Calculated properties

(2 1 1)-oriented Na surface [Im-3m, cubic], terminated by a half-occupied layer of Na, with Na beneath
functional: r²SCAN
surface energy: 0.3 J/m²
observed: Na (bcc, Im-3m): mean surface energy = 0.273 J/m² (polycrystal, ultrasonic measurement)

(1 0 0)-oriented BiInS2 surface [P21/m, monoclinic]
functional: r2SCAN+rVV10
surface energy: 0.4 J/m²

(1 1 0)-oriented A15 InNb3 surface, terminated by a half-occupied layer of In, with Nb beneath
functional: r²SCAN
surface energy: 2.2 J/m²

(0 0 1)-oriented Pd3RhSe4 surface [P2/m, monoclinic]
functional: r²SCAN
surface energy: 0.5 J/m²

(11-20)-oriented Ge3O16Ti3Zn4 surface [R32, rhombohedral]
functional: r²SCAN
surface energy: 1.2 J/m²

(1 1 0)-oriented CaGaGeN3 surface [Cc, monoclinic]
functional: r²SCAN
remark: may be polar
surface energy: 1.5 J/m²

(10-12)-oriented O6SbTiTl surface [P312, trigonal]
functional: r2SCAN+U+rVV10
surface energy: 1.2 J/m²

(1 3 0)-oriented CsErTe3Zn surface [Cmcm, orthorhombic]
functional: r²SCAN
surface energy: 0.3 J/m²

(1 1 0)-oriented GaGe2Ir surface [Cmcm, orthorhombic], 10.7 Å thick layer
functional: WC
remark: doubtful: it includes the strain energy of another functional's geometry
surface energy: 1.3 J/m²

(3 1 -1)-oriented AgHgSe3Tl surface [Cm, monoclinic]
functional: r2SCAN+rVV10
surface energy: 0.4 J/m²

(1 0 5)-oriented MnTa2 surface [I4/mmm, tetragonal], ISPIN = 1
functional: r²SCAN
surface energy: 3.1 J/m²

Li2CaSi4S4 [P-3m1], (0001) surface
functional: r2SCAN+rVV10
surface energy: 0.3 J/m²

(1 0 0)-oriented Cs3HTe2 surface [P21/c, monoclinic]
functional: r2SCAN+rVV10
surface energy: 0.2 J/m²

(0 1 0)-oriented orthorhombic BiCrO3 surface, terminated by a half-occupied layer of BiO, with O beneath
functional: r2SCAN+U
surface energy: 1.4 J/m²

Mg2NiRhSb2 [P-4m2], (100) surface, no spin
functional: r²SCAN
surface energy: 1.1 J/m²

RuRh3 [P4/mmm], (110) surface, 5.7 Å film
functional: r²SCAN
surface energy: 2.8 J/m²